DFT results

Task: estimate the PBEsol result for anti-CdCl2-type diyttrium carbide.
Answer: volume of the conventional unit cell (hexagonal axes, 9 atoms) 200.8 Å³

Q: What does PBEsol+D3(BJ) give for trigonal tellurium (P3121, No. 152)?
A: The volume of the conventional unit cell (3 atoms) is 89.75 Å³.

Task: estimate the MACE-MPA-0 (machine-learned potential) result for yttrium hafnate (C2/m, No. 12).
Answer: volume of the conventional unit cell 364.4 Å³ and number of formula units Z 2

Q: What does PET-OMat-S+D3(BJ) (machine-learned potential) give for Mg2Cd2HgTe5 (C2, No. 5)?
A: The volume of the conventional unit cell is 681.0 Å³, the number of formula units Z is 2 and the volume per atom is 34.05 Å³.

Q: What does PBEsol give for silicon?
A: The volume of the conventional unit cell is 160.3 Å³, the number of atoms in the cell is 8 and the volume per atom is 20.04 Å³.

Task: estimate the PET-MAD-S 1.6+D3(BJ) (machine-learned potential) result for HfZr3O8 (I-42m).
Answer: volume of the conventional unit cell 267.6 Å³ and number of atoms in the cell 24

Q: What does r2SCAN give for NaTl-type LiCd (Fd-3m)?
A: The volume of the conventional unit cell is 297.5 Å³ and the number of formula units Z is 8.

Q: What does PBEsol give for VZrCN (R3m, No. 160)?
A: The volume of the conventional unit cell (hexagonal axes) is 124.8 Å³, the number of atoms in the cell is 12 and the volume per atom is 10.40 Å³.

Task: estimate the r²SCAN+rVV10 result for sulvanite-type copper vanadium telluride.
Answer: volume of the conventional unit cell 200.5 Å³ and number of atoms in the cell 8

Q: What does r²SCAN+rVV10 give for VOCl (Pmmn)?
A: The volume of the conventional unit cell (Z = 2) is 97.44 Å³.

Q: What does r²SCAN+SOC give for Ag2ZnCl4 (I-4, No. 82)?
A: The volume of the conventional unit cell is 357.6 Å³ and the number of formula units Z is 2.

Q: What does PBEsol give for Ta4V2FeRu (P4/mmm, No. 123)?
A: The volume of the conventional unit cell (16 atoms) is 238.5 Å³.